Simulation summary

When MgZrAu2 [Fm-3m] is calculated with r2SCAN, the plasma frequency is 5.49 eV, the rms Fermi velocity is 7.04 ×10⁵ m/s and the resistivity times mean free path is 12.1 ×10⁻¹⁶ Ω m².